With LDA, we obtain for Mn5Fe (space group Cmmm, no. 65) a calculated band gap of 0.00 eV.